DFT results

MgPtAu2O4 (P2/m) | r²SCAN | formation energy from the elements: -1.07 eV atom⁻¹